crystal	space group	system	functional	remark	result	observed
monoclinic In$_2$Au$_5$Ge$_2$	C2/m	-	r²SCAN	-	energy above the ground-state hull 80 meV/atom; crystal binding energy relative to isolated atoms 3.34 eV per atom; DOS at the Fermi level 0.34 per eV per atom; band value of the electronic specific heat coefficient 7.20 mJ/(mol K²); calculated density 11.8 g/cm^3; formation energy with SOC -0.054 eV per atom	-
LaNbNi10	Pmmm	-	r²SCAN	-	energy above the ground-state hull 94 meV/atom; crystal binding energy relative to isolated atoms 4.86 eV per atom; DOS at the Fermi level 0.77 per eV per atom; band value of the electronic specific heat coefficient 21.7 mJ/(mol K²); calculated density 8.72 g/cm^3	-
monoclinic Ti$_6$Sr$_2$O$_{13}$	C2/m	-	r2SCAN+U	-	phonon entropy at 50 K 29 J/(mol K); phonon entropy at 100 K 101 J/(mol K); phonon entropy at 200 K 267 J/(mol K); phonon entropy at 298 K 410 J/(mol K); phonon entropy at 600 K 724 J/(mol K); phonon entropy at 1000 K 981 J/(mol K)	-
TaTiSi2As2	P4mm	-	PBEsol+DMFT	-	electronic specific heat coefficient C$_{el}$/T 4.314 mJ/(mol K²)	-
trigonal Ta$_4$GeSi$_7$	P3$_2$12	-	r2SCAN, harmonic	-	ratio of upper to lower edge energy of the lowest-energy phonon gap with the r2SCAN meta-GGA (taken as 1 if gapless) 1.07; zero-point energy (r2SCAN) 45.9 meV/atom; r²SCAN-calculated S$_{vib}$ at 298 K 293 J/(mol K)	-
trigonal RuRhBaO$_6$	P312	-	r²SCAN	-	constant-volume heat capacity at 50 K 35.1 J/(mol K); constant-volume heat capacity at 100 K 73.8 J/(mol K); constant-volume heat capacity at 200 K 135.9 J/(mol K); constant-volume heat capacity at 298 K 171.9 J/(mol K); constant-volume heat capacity at 600 K 208.8 J/(mol K); constant-volume heat capacity at 1000 K 218.7 J/(mol K)	-
monoclinic ZrP$_2$Se	Pm	-	r2SCAN+rVV10	-	energy above the ground-state hull 87 meV/atom; crystal binding energy relative to isolated atoms 4.86 eV per atom; DOS at the Fermi level 0.06 per eV per atom; band value of the electronic specific heat coefficient 0.56 mJ/(mol K²); calculated density 4.61 g/cm^3	-
orthorhombic chromium nitride (CrN)	Cmcm	-	r²SCAN	-	phonon entropy at 50 K 0.4 J/(mol K); phonon entropy at 100 K 3.4 J/(mol K); phonon entropy at 200 K 15.0 J/(mol K); phonon entropy at 298 K 27.2 J/(mol K); phonon entropy at 600 K 55.8 J/(mol K); phonon entropy at 1000 K 79.8 J/(mol K)	CrN (Fm-3m): standard entropy 37.7 J/(mol K) (298 K)
orthorhombic W$_3$Cu	Immm	-	PBEsol+DMFT	-	electronic specific heat coefficient C$_{el}$/T 6.224 mJ/(mol K²)	-
triclinic Cs$_2$Al$_2$O$_9$As$_2$	P$\bar{1}$	-	r²SCAN	-	constant-volume heat capacity at 50 K 82 J/(mol K); constant-volume heat capacity at 100 K 142 J/(mol K); constant-volume heat capacity at 200 K 222 J/(mol K); constant-volume heat capacity at 298 K 270 J/(mol K); constant-volume heat capacity at 600 K 336 J/(mol K); constant-volume heat capacity at 1000 K 358 J/(mol K)	-
tetragonal Ca$_8$Sb$_5$Te	I$\bar{4}$	-	r2SCAN+rVV10	-	energy above the ground-state hull 12 meV/atom; crystal binding energy relative to isolated atoms 3.76 eV per atom; DOS at the Fermi level 0.45 per eV per atom; band value of the electronic specific heat coefficient 14.8 mJ/(mol K²); calculated density 4.19 g/cm^3; formation energy with SOC -1.315 eV per atom	-
Ag$_9$In$_4$ (Ag → Zn substitution at 7 of 36 Ag sites)	-	-	r²SCAN	-	volume change relative to the constituent elements -5.64 %; ΔH$_f$ -0.0316 eV/atom; reaction energy for formation from competing phases 0.018 eV/atom	-
tetragonal AlPd$_4$Ca$_2$Si$_3$	P$\bar{4}$m2	-	r²SCAN	-	energy above the ground-state hull 44 meV/atom; crystal binding energy relative to isolated atoms 4.62 eV per atom; DOS at the Fermi level 0.48 per eV per atom; band value of the electronic specific heat coefficient 11.4 mJ/(mol K²); calculated density 5.79 g/cm^3	-
PdAg2Au9	P4/mmm	-	r²SCAN	-	energy above the ground-state hull 0.0 meV/atom; crystal binding energy relative to isolated atoms 3.46 eV per atom; DOS at the Fermi level 0.24 per eV per atom; band value of the electronic specific heat coefficient 6.7 mJ/(mol K²); calculated density 16.82 g/cm^3; formation energy with SOC -0.073 eV per atom	-
tetragonal In$_4$PtMg	I4/mcm	-	r²SCAN	-	crystal binding energy relative to isolated atoms 3.20 eV per atom; DOS at the Fermi level 0.39 per eV per atom; band value of the electronic specific heat coefficient 5.46 mJ/(mol K²); calculated density 8.50 g/cm^3; formation energy with SOC -0.363 eV per atom	-
tetragonal Ir$_4$Ru$_5$	I4/mmm	(100)-oriented surface, film thickness 4.0 Å	PBEsol+DMFT	-	electronic specific heat coefficient C$_{el}$/T 33.498 mJ/(mol K²)	-
monoclinic SnFeHf$_3$	P2$_1$/m	-	r²SCAN	-	energy above the ground-state hull 127 meV/atom; crystal binding energy relative to isolated atoms 5.59 eV per atom; DOS at the Fermi level 0.72 per eV per atom; band value of the electronic specific heat coefficient 8.45 mJ/(mol K²); calculated density 11.67 g/cm^3; formation energy with SOC -0.196 eV per atom	-
orthorhombic InMg$_2$Ca$_5$	Pbam	-	r²SCAN	-	energy above the ground-state hull 59 meV/atom; crystal binding energy relative to isolated atoms 2.21 eV per atom; DOS at the Fermi level 0.76 per eV per atom; band value of the electronic specific heat coefficient 14.32 mJ/(mol K²); calculated density 2.27 g/cm^3	-
tetragonal PtPd$_5$V$_2$	I4/mmm	-	PBEsol+DMFT	not the ground state	electronic specific heat coefficient C$_{el}$/T 119.76 mJ/(mol K²)	-
tetragonal InAu$_4$Pd$_5$	P4/mmm	-	r²SCAN	-	energy above the ground-state hull 36 meV/atom; crystal binding energy relative to isolated atoms 3.90 eV per atom; DOS at the Fermi level 0.29 per eV per atom; band value of the electronic specific heat coefficient 6.8 mJ/(mol K²); calculated density 14.47 g/cm^3; formation energy with SOC -0.238 eV per atom	-
orthorhombic CrLaSe$_3$	Pnma	-	r²SCAN	-	phonon entropy at 50 K 18.5 J/(mol K); phonon entropy at 100 K 62.5 J/(mol K); phonon entropy at 200 K 132.5 J/(mol K); phonon entropy at 298 K 179.0 J/(mol K); phonon entropy at 600 K 264.0 J/(mol K); phonon entropy at 1000 K 327.0 J/(mol K)	-
Ni2Te3Se	C2/m	-	r2SCAN+rVV10	-	energy above the ground-state hull 11 meV/atom; crystal binding energy relative to isolated atoms 3.60 eV per atom; DOS at the Fermi level 0.50 per eV per atom; band value of the electronic specific heat coefficient 7.02 mJ/(mol K²); calculated density 7.44 g/cm^3; formation energy with SOC -0.258 eV per atom	-
tetragonal AlCo$_2$	I4/mcm	-	PBEsol+DMFT	-	electronic specific heat coefficient C$_{el}$/T 47.64 mJ/(mol K²)	-
rhombohedral Al$_2$GaC	R$\bar{3}$m	-	r²SCAN	-	energy above the ground-state hull 106 meV/atom; crystal binding energy relative to isolated atoms 4.43 eV per atom; DOS at the Fermi level 0.10 per eV per atom; band value of the electronic specific heat coefficient 0.96 mJ/(mol K²); calculated density 3.85 g/cm^3	-